Computed values

1. SbSr$_3$ in Pnma: r²SCAN+rVV10 occupation n_5s per Sb atom 1.8, band center ε_5s − E$_F$ of occupied Sb states -9.21 eV, occupation n_5p per Sb atom 4.9, band center ε_5p − E$_F$ of occupied Sb states -2.41 eV